{"formula": "Zr₂NbGa", "sg": "No. 123", "xc": "r2SCAN meta-GGA", "modulus of the niobium nuclear quadrupole coupling e²Qq/h [MHz]": 20.9, "highest Nb NQR frequency [MHz]": 3.49, "electric field gradient (EFG) Vzz at gallium nuclei [×10²¹ V/m²]": -1.38, "Ga quadrupolar asymmetry parameter ηQ": 0.05, "modulus of the gallium nuclear quadrupole coupling e²Qq/h [MHz]": 5.69, "highest Ga NQR frequency [MHz]": 2.85}
{"formula": "dicopper sulfide", "sg": "No. 62", "expt.": "Cu2S (phase not stated): band gap = 1.2 eV", "xc": "r2SCAN meta-GGA", "r2SCAN band gap without spin-orbit coupling [eV]": 0.12}
{"formula": "Sm2Co(SO4)2(TeO3)2", "sg": "P-1", "xc": "r2SCAN+U", "electric field gradient (EFG) Vzz at sulfur nuclei [×10²¹ V/m²]": 2.05, "S quadrupolar asymmetry parameter ηQ": 0.59, "modulus of the sulfur nuclear quadrupole coupling e²Qq/h [MHz]": 3.44, "highest S NQR frequency [MHz]": 1.82}
{"formula": "LiFeBr₄", "sg": "No. 65", "xc": "HSE06 hybrid DFT", "remark": "doubtful: two programs disagree under PBEsol", "maximum local spin moment [μB]": 4.115}